{"formula": "La3WN5", "sg": "I4/mcm", "xc": "HSE06 + spin-orbit coupling", "intrinsic carrier conc. (T = 900 K) [cm^-3]": 2.5e+16}
{"formula": "Cu3AsS4", "sg": "I-42m", "xc": "r2SCAN + spin-orbit coupling", "remark": "The undoped crystal's own electrons and holes change the coefficient by 10 μV/K or more up to 10²⁰ per cm³ at 300 K, up to 10²⁰ at 600 K and up to 10²¹ at 900 K, and the second set's often at heavier doping and lower temperature too. Those values hang on the overlap, and on giving electrons and holes the same relaxation time. r2SCAN can close a real gap. HSE06 gives these bands a gap of 0.72 eV", "intrinsic carrier conc. (T = 300 K) [cm^-3]": 2.1e+19, "intrinsic carrier conc. (T = 600 K) [cm^-3]": 7.4e+19, "intrinsic carrier conc. (T = 900 K) [cm^-3]": 1.7e+20}
{"formula": "In2SiTe", "sg": "I-42d", "xc": "HSE06 + spin-orbit coupling", "intrinsic carrier conc. (T = 600 K) [cm^-3]": 4.4e+14, "intrinsic carrier conc. (T = 900 K) [cm^-3]": 2.8e+16}
{"formula": "BaPd2S4", "sg": "P21/m", "xc": "r2SCAN + spin-orbit coupling", "remark": "The undoped crystal's own electrons and holes change the coefficient by 10 μV/K or more up to 10¹⁸ per cm³ at 900 K, and the second set's often at heavier doping and lower temperature too. Those values hang on the gap, and on giving electrons and holes the same relaxation time. r2SCAN usually makes a gap too narrow. HSE06 gives these bands a gap of 1.78 eV", "intrinsic carrier conc. (T = 600 K) [cm^-3]": 7.4e+15, "intrinsic carrier conc. (T = 900 K) [cm^-3]": 4.4e+17}
{"formula": "NiN2Se2", "sg": "C2/m", "xc": "r2SCAN + spin-orbit coupling", "remark": "The undoped crystal's own electrons and holes change the coefficient by 10 μV/K or more up to 10²⁰ per cm³ at 300 K, up to 10²⁰ at 600 K and up to 10²⁰ at 900 K, and the second set's often at heavier doping and lower temperature too. Those values, of which some even have their sign reversed, hang on the gap, and on giving electrons and holes the same relaxation time. r2SCAN usually makes a gap too narrow. HSE06 gives these bands a gap of 0.30 eV", "intrinsic carrier conc. (T = 300 K) [cm^-3]": 3.6e+19, "intrinsic carrier conc. (T = 600 K) [cm^-3]": 1.2e+20, "intrinsic carrier conc. (T = 900 K) [cm^-3]": 2.3e+20}
{"formula": "TcP3", "sg": "Pnma", "xc": "r2SCAN + spin-orbit coupling", "remark": "The undoped crystal's own electrons and holes change the coefficient by 10 μV/K or more up to 10¹⁹ per cm³ at 600 K and up to 10²⁰ at 900 K, and the second set's often at heavier doping and lower temperature too. Those values, of which some even have their sign reversed, hang on the gap, and on giving electrons and holes the same relaxation time. r2SCAN usually makes a gap too narrow. HSE06 gives these bands a gap of 0.90 eV", "intrinsic carrier conc. (T = 300 K) [cm^-3]": 5.4e+15, "intrinsic carrier conc. (T = 600 K) [cm^-3]": 2.3e+18, "intrinsic carrier conc. (T = 900 K) [cm^-3]": 2.3e+19}
{"formula": "Bi3InO7", "sg": "C2221", "xc": "HSE06 + spin-orbit coupling", "intrinsic carrier conc. (T = 300 K) [cm^-3]": 1.2e+17, "intrinsic carrier conc. (T = 600 K) [cm^-3]": 1.6e+19, "intrinsic carrier conc. (T = 900 K) [cm^-3]": 1e+20}
{"formula": "ZnAlSbTe", "sg": "R3m", "xc": "r2SCAN + spin-orbit coupling", "intrinsic carrier conc. (T = 900 K) [cm^-3]": 3.8e+15}
{"formula": "Ag2BeSnSe4", "sg": "I-4", "xc": "HSE06 + spin-orbit coupling", "intrinsic carrier conc. (T = 900 K) [cm^-3]": 6e+15}
{"formula": "ordered Cd0.5Zn0.5Se", "sg": "R3m", "xc": "HSE06 + spin-orbit coupling", "intrinsic carrier conc. (T = 900 K) [cm^-3]": 9.3e+14}
{"formula": "Ca3W2N6", "sg": "I4/mmm", "xc": "r2SCAN + spin-orbit coupling", "remark": "The undoped crystal's own electrons and holes change the coefficient by 10 μV/K or more up to 10²¹ per cm³ at 300 K, up to 10²¹ at 600 K and up to 10²¹ at 900 K, and the second set's often at heavier doping and lower temperature too. Those values hang on the overlap, and on giving electrons and holes the same relaxation time. r2SCAN can close a real gap. HSE06 gives these bands no gap", "intrinsic carrier conc. (T = 300 K) [cm^-3]": 7.6e+20, "intrinsic carrier conc. (T = 600 K) [cm^-3]": 7.7e+20, "intrinsic carrier conc. (T = 900 K) [cm^-3]": 8e+20}
{"formula": "Cd3BeTe4", "sg": "P-43m", "xc": "r2SCAN + spin-orbit coupling", "intrinsic carrier conc. (T = 900 K) [cm^-3]": 2.4e+15}
{"formula": "Ag2CdSiSe2S2", "sg": "C2", "xc": "r2SCAN + spin-orbit coupling", "remark": "The undoped crystal's own electrons and holes change the coefficient by 10 μV/K or more up to 10¹⁸ per cm³ at 900 K, and the second set's often at heavier doping and lower temperature too. Those values hang on the gap, and on giving electrons and holes the same relaxation time. r2SCAN usually makes a gap too narrow. HSE06 gives these bands a gap of 1.70 eV", "intrinsic carrier conc. (T = 600 K) [cm^-3]": 9.7e+14, "intrinsic carrier conc. (T = 900 K) [cm^-3]": 6.6e+16}
{"formula": "ordered Hg0.5Zn0.5Se", "sg": "P-4m2", "xc": "HSE06 + spin-orbit coupling", "intrinsic carrier conc. (T = 600 K) [cm^-3]": 3.4e+15, "intrinsic carrier conc. (T = 900 K) [cm^-3]": 1e+17}
{"formula": "Ca2SnTe3", "sg": "Immm", "xc": "r2SCAN + spin-orbit coupling", "remark": "The undoped crystal's own electrons and holes change the coefficient by 10 μV/K or more up to 10¹⁸ per cm³ at 900 K, and the second set's often at heavier doping and lower temperature too. Those values hang on the gap, and on giving electrons and holes the same relaxation time. r2SCAN usually makes a gap too narrow. HSE06 gives these bands a gap of 1.51 eV", "intrinsic carrier conc. (T = 600 K) [cm^-3]": 5.8e+14, "intrinsic carrier conc. (T = 900 K) [cm^-3]": 6.7e+16}
{"formula": "Ca3P4", "sg": "Fdd2", "xc": "r2SCAN + spin-orbit coupling", "remark": "The undoped crystal's own electrons and holes change the coefficient by 10 μV/K or more up to 10¹⁹ per cm³ at 900 K, and the second set's often at heavier doping and lower temperature too. Those values hang on the gap, and on giving electrons and holes the same relaxation time. r2SCAN usually makes a gap too narrow. HSE06 gives these bands a gap of 1.47 eV", "intrinsic carrier conc. (T = 600 K) [cm^-3]": 8.8e+15, "intrinsic carrier conc. (T = 900 K) [cm^-3]": 5.5e+17}